Simulation summary

DFT (r2SCAN) predicts that MgPdO3 (10-14) in R3c (terminated by a half layer of O over O and Mg, from the bulk band edges) has a surface electron affinity of 6.02 eV.
DFT-PBEsol gives a neutral O vacancy (site 2 of 3) in a sheet of CuGeO3 (30-atom cell) (remark: not the ground state; doubtful) an electron affinity of 6.25 eV.
hybrid DFT (HSE06) gives Na4P4O8N4H4·2H2O (10-1) in C2/c (terminated by H over H, NaO and O, from the bulk band edges) a surface electron affinity of 0.62 eV.
DFT-PBEsol predicts that ordered Rb0.5K0.5Cl (110) in Fm-3m (8.1 Å thick film) has a surface electron affinity of 1.25 eV.
hybrid DFT (HSE06) predicts that SrCu2SiS4 (100) in I-42m (9.2 Å thick film) has a surface electron affinity of 3.19 eV.
DFT (r2SCAN) predicts that ordered In0.4Al0.6P (11-20) in R3m (4.0 Å thick film) has a surface electron affinity of 3.64 eV.
r2SCAN+U predicts that the (112) surface of FePO4 in Cmcm (ending in O over O, O and PO, from the bulk band edges) has a surface electron affinity of 5.85 eV.
HSE12 predicts that Sc2Zr2O7 (010) in C2/m (13.3 Å thick film) has a surface electron affinity of 2.20 eV.